ZnSiAs$_{2}$(101) (I$\bar{4}$2d) with a CaSnO$_{3}$(01$\bar{1}$2) (R$\bar{3}$) overlayer by r²SCAN+rVV10 → interface separation energy 0.743 J m⁻², d$_{min}$ (film–substrate) 1.96 angstrom, interfacial dipole shift -1.11 eV
Pd-Ti-Sn compound Pd$_{2}$TiSn (No. 139) by DFT-r2SCAN → DOS at E$_{F}$ with SOC 0.48 per eV per atom